DFT results

HfOS in P213, interstitial Hf by HSE06 → transition level above valence band (+1/0) 3.31 eV, transition level below conduction band (+1/0) 0.70 eV
Bi2TeSe2 in R3m, electrons by HSE06 + spin-orbit coupling → Seebeck coefficient at 900 K (doping 1e+19 per cm³) -81 μV/K, Seebeck coefficient at 900 K (doping 1e+20 per cm³) -112 μV/K
B1 LiH(100)/cubic Si(111) interface, fit 2 by r2SCAN+rVV10 with HSE06 band edges → valence offset (film less substrate) -1.02 eV, conduction offset (film less substrate) 1.83 eV
BaICl in Pnma by r2SCAN+rVV10 → volume 34.3 Å³ per atom